{"formula": "BiScSe3", "sg": "P21/m", "case": "electrons", "xc": "HSE06+SOC", "thermopower S with 1e+18 carriers/cm³ at 300 K [μV K⁻¹]": -429, "thermopower S with 1e+19 carriers/cm³ at 300 K [μV K⁻¹]": -236, "thermopower S with 1e+20 carriers/cm³ at 300 K [μV K⁻¹]": -84, "thermopower S with 1e+21 carriers/cm³ at 300 K [μV K⁻¹]": -20}
{"formula": "Cu2GeO3", "sg": "Imm2", "case": "holes", "xc": "r²SCAN+SOC", "remark": "The undoped crystal's own electrons and holes change the coefficient by 10 μV/K or more up to 10²⁰ per cm³ at 300 K, up to 10²¹ at 600 K and up to 10²¹ at 900 K, and the second set's often at heavier doping and lower temperature too. Those values, of which some even have their sign reversed, hang on the gap, and on giving electrons and holes the same relaxation time. r2SCAN can close a real gap. HSE06 gives these bands a gap of 1.30 eV", "thermopower S with 1e+18 carriers/cm³ at 300 K [μV K⁻¹]": -76, "thermopower S with 1e+19 carriers/cm³ at 300 K [μV K⁻¹]": -63, "thermopower S with 1e+20 carriers/cm³ at 300 K [μV K⁻¹]": 100, "thermopower S with 1e+21 carriers/cm³ at 300 K [μV K⁻¹]": 104}
{"formula": "SrBi6O4(PO4)4", "sg": "P-1", "case": "hole transport", "xc": "r²SCAN+SOC", "remark": "The holes are so heavy that they may hop rather than move in bands, which the calculation assumes", "thermopower S with 1e+18 carriers/cm³ at 300 K [μV K⁻¹]": 722, "thermopower S with 1e+19 carriers/cm³ at 300 K [μV K⁻¹]": 524, "thermopower S with 1e+20 carriers/cm³ at 300 K [μV K⁻¹]": 327, "thermopower S with 1e+21 carriers/cm³ at 300 K [μV K⁻¹]": 135}
{"formula": "RbLiS", "sg": "P4/nmm", "case": "hole transport", "xc": "HSE06+SOC", "thermopower S with 1e+18 carriers/cm³ at 300 K [μV K⁻¹]": 591, "thermopower S with 1e+19 carriers/cm³ at 300 K [μV K⁻¹]": 396, "thermopower S with 1e+20 carriers/cm³ at 300 K [μV K⁻¹]": 222, "thermopower S with 1e+21 carriers/cm³ at 300 K [μV K⁻¹]": 105}
{"formula": "elpasolite Rb2NaAlF6", "case": "hole transport", "xc": "r²SCAN+SOC", "remark": "The holes are so heavy that they may hop rather than move in bands, which the calculation assumes", "thermopower S with 1e+18 carriers/cm³ at 300 K [μV K⁻¹]": 838, "thermopower S with 1e+19 carriers/cm³ at 300 K [μV K⁻¹]": 640, "thermopower S with 1e+20 carriers/cm³ at 300 K [μV K⁻¹]": 441, "thermopower S with 1e+21 carriers/cm³ at 300 K [μV K⁻¹]": 243}
{"formula": "Ba3Ca2Si2N6", "sg": "C2/c", "case": "hole transport", "xc": "HSE06+SOC", "thermopower S with 1e+18 carriers/cm³ at 300 K [μV K⁻¹]": 587, "thermopower S with 1e+19 carriers/cm³ at 300 K [μV K⁻¹]": 389, "thermopower S with 1e+20 carriers/cm³ at 300 K [μV K⁻¹]": 196}
{"formula": "LiTaO2", "sg": "P63/mmc", "case": "holes", "xc": "r²SCAN+SOC", "thermopower S with 1e+18 carriers/cm³ at 300 K [μV K⁻¹]": 456, "thermopower S with 1e+19 carriers/cm³ at 300 K [μV K⁻¹]": 262, "thermopower S with 1e+20 carriers/cm³ at 300 K [μV K⁻¹]": 102, "thermopower S with 1e+21 carriers/cm³ at 300 K [μV K⁻¹]": 33}
{"formula": "rhombohedral Bi2Se3", "sg": "R-3m", "case": "holes", "xc": "HSE06+SOC", "thermopower S with 1e+18 carriers/cm³ at 300 K [μV K⁻¹]": 225, "thermopower S with 1e+19 carriers/cm³ at 300 K [μV K⁻¹]": 139, "thermopower S with 1e+20 carriers/cm³ at 300 K [μV K⁻¹]": 122}
{"formula": "perovskite zinc metagermanate", "sg": "Pnma", "case": "free carriers (electrons)", "xc": "HSE06+SOC", "thermopower S with 1e+18 carriers/cm³ at 300 K [μV K⁻¹]": -324, "thermopower S with 1e+19 carriers/cm³ at 300 K [μV K⁻¹]": -144, "thermopower S with 1e+20 carriers/cm³ at 300 K [μV K⁻¹]": -39}
{"formula": "ordered Mg0.5Zn0.5Se", "sg": "Pmn21", "case": "free carriers (electrons)", "xc": "HSE06+SOC", "thermopower S with 1e+18 carriers/cm³ at 300 K [μV K⁻¹]": -270, "thermopower S with 1e+19 carriers/cm³ at 300 K [μV K⁻¹]": -104, "thermopower S with 1e+20 carriers/cm³ at 300 K [μV K⁻¹]": -27}
{"formula": "Se2O5", "sg": "P21/c", "case": "holes", "xc": "HSE06+SOC", "thermopower S with 1e+18 carriers/cm³ at 300 K [μV K⁻¹]": 610, "thermopower S with 1e+19 carriers/cm³ at 300 K [μV K⁻¹]": 412, "thermopower S with 1e+20 carriers/cm³ at 300 K [μV K⁻¹]": 220, "thermopower S with 1e+21 carriers/cm³ at 300 K [μV K⁻¹]": 72}
{"formula": "ruthenium tetracarbonyl (RuC4O4)", "sg": "Ibam", "case": "hole transport", "xc": "HSE06+SOC", "thermopower S with 1e+18 carriers/cm³ at 300 K [μV K⁻¹]": 674, "thermopower S with 1e+19 carriers/cm³ at 300 K [μV K⁻¹]": 476, "thermopower S with 1e+20 carriers/cm³ at 300 K [μV K⁻¹]": 278, "thermopower S with 1e+21 carriers/cm³ at 300 K [μV K⁻¹]": 87}
{"formula": "Ca6Ge2O", "sg": "Fm-3m", "case": "free carriers (electrons)", "xc": "HSE06+SOC", "thermopower S with 1e+18 carriers/cm³ at 300 K [μV K⁻¹]": -375, "thermopower S with 1e+19 carriers/cm³ at 300 K [μV K⁻¹]": -187, "thermopower S with 1e+20 carriers/cm³ at 300 K [μV K⁻¹]": -57, "thermopower S with 1e+21 carriers/cm³ at 300 K [μV K⁻¹]": -36}
{"formula": "Cu2HgSnTe2S2", "sg": "C2", "case": "hole transport", "xc": "r²SCAN+SOC", "remark": "The undoped crystal's own electrons and holes change the coefficient by 10 μV/K or more up to 10¹⁹ per cm³ at 300 K, up to 10²⁰ at 600 K and up to 10²⁰ at 900 K, and the second set's often at heavier doping and lower temperature too. Those values, of which some even have their sign reversed, hang on the gap, and on giving electrons and holes the same relaxation time. r2SCAN usually makes a gap too narrow. HSE06 gives these bands a gap of 0.51 eV", "thermopower S with 1e+18 carriers/cm³ at 300 K [μV K⁻¹]": -43, "thermopower S with 1e+19 carriers/cm³ at 300 K [μV K⁻¹]": 205, "thermopower S with 1e+20 carriers/cm³ at 300 K [μV K⁻¹]": 135, "thermopower S with 1e+21 carriers/cm³ at 300 K [μV K⁻¹]": 61}
{"formula": "SrNbVO6", "sg": "P3", "case": "free carriers (electrons)", "xc": "r²SCAN+SOC", "remark": "The electrons are so heavy that they may hop rather than move in bands, which the calculation assumes", "thermopower S with 1e+18 carriers/cm³ at 300 K [μV K⁻¹]": -820, "thermopower S with 1e+19 carriers/cm³ at 300 K [μV K⁻¹]": -622, "thermopower S with 1e+20 carriers/cm³ at 300 K [μV K⁻¹]": -424, "thermopower S with 1e+21 carriers/cm³ at 300 K [μV K⁻¹]": -223}
{"formula": "tetragonal perovskite strontium zirconium oxide", "case": "hole transport", "xc": "r²SCAN+SOC", "thermopower S with 1e+18 carriers/cm³ at 300 K [μV K⁻¹]": 749, "thermopower S with 1e+19 carriers/cm³ at 300 K [μV K⁻¹]": 551, "thermopower S with 1e+20 carriers/cm³ at 300 K [μV K⁻¹]": 354, "thermopower S with 1e+21 carriers/cm³ at 300 K [μV K⁻¹]": 172}
{"formula": "strontium tin oxide (SrSnO3)", "sg": "R-3c", "case": "hole transport", "xc": "HSE06+SOC", "thermopower S with 1e+18 carriers/cm³ at 300 K [μV K⁻¹]": 681, "thermopower S with 1e+19 carriers/cm³ at 300 K [μV K⁻¹]": 483, "thermopower S with 1e+20 carriers/cm³ at 300 K [μV K⁻¹]": 289, "thermopower S with 1e+21 carriers/cm³ at 300 K [μV K⁻¹]": 124}
{"formula": "MgCd2Se2S", "sg": "Cmc21", "case": "free carriers (electrons)", "xc": "HSE06+SOC", "thermopower S with 1e+18 carriers/cm³ at 300 K [μV K⁻¹]": -274, "thermopower S with 1e+19 carriers/cm³ at 300 K [μV K⁻¹]": -107, "thermopower S with 1e+20 carriers/cm³ at 300 K [μV K⁻¹]": -28}
{"formula": "YWN3", "sg": "Ama2", "case": "free carriers (electrons)", "xc": "HSE06+SOC", "thermopower S with 1e+18 carriers/cm³ at 300 K [μV K⁻¹]": -540, "thermopower S with 1e+19 carriers/cm³ at 300 K [μV K⁻¹]": -343, "thermopower S with 1e+20 carriers/cm³ at 300 K [μV K⁻¹]": -155, "thermopower S with 1e+21 carriers/cm³ at 300 K [μV K⁻¹]": -25}
{"formula": "Mg2SnSiAs4", "sg": "I-4", "case": "hole transport", "xc": "r²SCAN+SOC", "thermopower S with 1e+18 carriers/cm³ at 300 K [μV K⁻¹]": 502, "thermopower S with 1e+19 carriers/cm³ at 300 K [μV K⁻¹]": 314, "thermopower S with 1e+20 carriers/cm³ at 300 K [μV K⁻¹]": 161, "thermopower S with 1e+21 carriers/cm³ at 300 K [μV K⁻¹]": 59}
{"formula": "holmium oxysulfide (Ho2O2S)", "sg": "P-3m1", "case": "free carriers (electrons)", "xc": "HSE06", "thermopower S with 1e+18 carriers/cm³ at 300 K [μV K⁻¹]": -495, "thermopower S with 1e+19 carriers/cm³ at 300 K [μV K⁻¹]": -299, "thermopower S with 1e+20 carriers/cm³ at 300 K [μV K⁻¹]": -128, "thermopower S with 1e+21 carriers/cm³ at 300 K [μV K⁻¹]": -39}
{"formula": "TiSnO4", "sg": "I-4m2", "case": "hole transport", "xc": "r²SCAN+SOC", "thermopower S with 1e+18 carriers/cm³ at 300 K [μV K⁻¹]": 751, "thermopower S with 1e+19 carriers/cm³ at 300 K [μV K⁻¹]": 553, "thermopower S with 1e+20 carriers/cm³ at 300 K [μV K⁻¹]": 355, "thermopower S with 1e+21 carriers/cm³ at 300 K [μV K⁻¹]": 163}
{"formula": "B2 IrAl", "sg": "Pm-3m", "case": "holes", "xc": "HSE06+SOC", "thermopower S with 1e+18 carriers/cm³ at 300 K [μV K⁻¹]": -3, "thermopower S with 1e+19 carriers/cm³ at 300 K [μV K⁻¹]": -3, "thermopower S with 1e+20 carriers/cm³ at 300 K [μV K⁻¹]": -3, "thermopower S with 1e+21 carriers/cm³ at 300 K [μV K⁻¹]": -3}
{"formula": "cuprous phosphate (Cu3PO4)", "sg": "I-42m", "case": "free carriers (electrons)", "xc": "r²SCAN+SOC", "remark": "The undoped crystal's own electrons and holes change the coefficient by 10 μV/K or more up to 10²⁰ per cm³ at 300 K, up to 10²⁰ at 600 K and up to 10²⁰ at 900 K, and the second set's often at heavier doping and lower temperature too. Those values hang on the overlap, and on giving electrons and holes the same relaxation time. r2SCAN can close a real gap. HSE06 gives these bands a gap of 1.26 eV", "thermopower S with 1e+18 carriers/cm³ at 300 K [μV K⁻¹]": 0, "thermopower S with 1e+19 carriers/cm³ at 300 K [μV K⁻¹]": -1, "thermopower S with 1e+20 carriers/cm³ at 300 K [μV K⁻¹]": -10, "thermopower S with 1e+21 carriers/cm³ at 300 K [μV K⁻¹]": -16}
{"formula": "BaYAuTeSe2", "sg": "Cmcm", "case": "hole transport", "xc": "r²SCAN+SOC", "remark": "The undoped crystal's own electrons and holes change the coefficient by 10 μV/K or more up to 10¹⁸ per cm³ at 900 K, and the second set's often at heavier doping and lower temperature too. Those values hang on the gap, and on giving electrons and holes the same relaxation time. r2SCAN usually makes a gap too narrow. HSE06 gives these bands a gap of 1.43 eV", "thermopower S with 1e+18 carriers/cm³ at 300 K [μV K⁻¹]": 470, "thermopower S with 1e+19 carriers/cm³ at 300 K [μV K⁻¹]": 277, "thermopower S with 1e+20 carriers/cm³ at 300 K [μV K⁻¹]": 110, "thermopower S with 1e+21 carriers/cm³ at 300 K [μV K⁻¹]": 29}
{"formula": "Rb3Au3Sb2", "sg": "R-3m", "case": "hole transport", "xc": "HSE06+SOC", "thermopower S with 1e+18 carriers/cm³ at 300 K [μV K⁻¹]": 612, "thermopower S with 1e+19 carriers/cm³ at 300 K [μV K⁻¹]": 414, "thermopower S with 1e+20 carriers/cm³ at 300 K [μV K⁻¹]": 219, "thermopower S with 1e+21 carriers/cm³ at 300 K [μV K⁻¹]": 48}
{"formula": "SrYO(BO3)", "sg": "Pnma", "case": "electrons", "xc": "HSE06+SOC", "thermopower S with 1e+18 carriers/cm³ at 300 K [μV K⁻¹]": -417, "thermopower S with 1e+19 carriers/cm³ at 300 K [μV K⁻¹]": -225, "thermopower S with 1e+20 carriers/cm³ at 300 K [μV K⁻¹]": -76, "thermopower S with 1e+21 carriers/cm³ at 300 K [μV K⁻¹]": -28}
{"formula": "La2ScInO6", "sg": "P21/c", "case": "free carriers (electrons)", "xc": "r²SCAN+SOC", "thermopower S with 1e+18 carriers/cm³ at 300 K [μV K⁻¹]": -620, "thermopower S with 1e+19 carriers/cm³ at 300 K [μV K⁻¹]": -424, "thermopower S with 1e+20 carriers/cm³ at 300 K [μV K⁻¹]": -242, "thermopower S with 1e+21 carriers/cm³ at 300 K [μV K⁻¹]": -113}
{"formula": "Cu2ZnSiSe4", "sg": "I-4", "case": "holes", "xc": "r²SCAN+SOC", "remark": "The undoped crystal's own electrons and holes change the coefficient by 10 μV/K or more up to 10¹⁸ per cm³ at 900 K, and the second set's often at heavier doping and lower temperature too. Those values hang on the gap, and on giving electrons and holes the same relaxation time. r2SCAN usually makes a gap too narrow. HSE06 gives these bands a gap of 1.87 eV", "thermopower S with 1e+18 carriers/cm³ at 300 K [μV K⁻¹]": 556, "thermopower S with 1e+19 carriers/cm³ at 300 K [μV K⁻¹]": 363, "thermopower S with 1e+20 carriers/cm³ at 300 K [μV K⁻¹]": 194, "thermopower S with 1e+21 carriers/cm³ at 300 K [μV K⁻¹]": 78}
{"formula": "dilithium 4,4'-biphenyldicarboxylate (C14H8Li2O4)", "case": "free carriers (electrons)", "xc": "HSE06+SOC", "thermopower S with 1e+18 carriers/cm³ at 300 K [μV K⁻¹]": -684, "thermopower S with 1e+19 carriers/cm³ at 300 K [μV K⁻¹]": -486, "thermopower S with 1e+20 carriers/cm³ at 300 K [μV K⁻¹]": -289}
{"formula": "Ca3BiAs", "sg": "Pmmn", "case": "free carriers (electrons)", "xc": "HSE06+SOC", "thermopower S with 1e+18 carriers/cm³ at 300 K [μV K⁻¹]": -459, "thermopower S with 1e+19 carriers/cm³ at 300 K [μV K⁻¹]": -278, "thermopower S with 1e+20 carriers/cm³ at 300 K [μV K⁻¹]": -160, "thermopower S with 1e+21 carriers/cm³ at 300 K [μV K⁻¹]": -49}
{"formula": "Y2VO4(PO4)", "sg": "I-4m2", "case": "holes", "xc": "r²SCAN+SOC", "thermopower S with 1e+18 carriers/cm³ at 300 K [μV K⁻¹]": 715, "thermopower S with 1e+19 carriers/cm³ at 300 K [μV K⁻¹]": 517, "thermopower S with 1e+20 carriers/cm³ at 300 K [μV K⁻¹]": 321, "thermopower S with 1e+21 carriers/cm³ at 300 K [μV K⁻¹]": 143}